Computed values

The point defect Ru_{Nb} in amorphous NbO (atomic ratio Nb:O = 28.6:71.4) (mean over sites) was studied in HSE06 (remark: this method failed its lab check; a learned potential made the glass), where its effective correlation energy U (charge 0) equals 0.76 eV, its effective correlation energy U (charge -1) equals 0.56 eV and its effective correlation energy U (charge -2) equals 0.55 eV.
Na3MnSiO4(CO3) (P21/m) was studied in r²SCAN+U, where its mean Bader charge (Na) equals 0.89 e, its mean Bader charge (Mn) equals 1.86 e, its mean Bader charge (Si) equals 3.31 e, its mean Bader charge (C) equals 2.34 e and its mean Bader charge (O) equals -1.45 e.
The (10-10) surface of C14 ReBe2 (top layer a half layer of Be, then 2 Be and Re2Be) was studied in r²SCAN, where its tensile surface stress averaged over directions equals 2.2 N/m.
Sr2Rh2P (C2/c) was studied in r²SCAN, where its elastic constant (C11) equals 86.8 GPa, its elastic constant (C12) equals 44.3 GPa, its elastic constant (C13) equals 60.3 GPa, its elastic constant (C22) equals 83.8 GPa, its elastic constant (C23) equals 41.4 GPa and its elastic constant (C33) equals 127 GPa.
Rb6AlSb3 (P2_1/m) was studied in r²SCAN+SOC (remark: The undoped crystal's own electrons and holes change the coefficient by 10 μV/K or more up to 10¹⁸ per cm³ at 600 K and up to 10¹⁹ at 900 K, and the second set's often at heavier doping and lower temperature too. Those values, of which some even have their sign reversed, hang on the gap, and on giving electrons and holes the same relaxation time. r2SCAN usually makes a gap too narrow. HSE06 gives these bands a gap of 0.89 eV), where its undoped Seebeck coefficient (best conducting, 600 K) equals -600 μV/K, its undoped Seebeck coefficient (best conducting, 900 K) equals -454 μV/K, its undoped Seebeck coefficient (second, 600 K) equals -528 μV/K, its undoped Seebeck coefficient (second, 900 K) equals -395 μV/K, its undoped Seebeck coefficient (third, 600 K) equals -393 μV/K and its undoped Seebeck coefficient (third, 900 K) equals -280 μV/K.
Within HSE12, VMo3 (P4/mmm) is found to have an elastic constant C13 of 156.6 GPa, an elastic constant C33 of 525.1 GPa, an elastic constant C44 of 94.76 GPa, a Poisson's ratio (Hill average) of 0.309, a longitudinal speed of sound in a polycrystal of 6.801 km/s and a transverse speed of sound in a polycrystal of 3.577 km/s.
Within PBEsol, NpRu2 (Fd-3m) is found to have a density of states within about 0.2 eV of the Fermi level of 2.383 states/eV per atom, a spin polarisation near the Fermi level of 50.09 % and a largest spin moment on one atom of 3.138 μB.
Cmcm BaPd(010) on I-43d Sc4C3(100) was studied in r²SCAN+rVV10, where its shortest distance across equals 2.09 Å.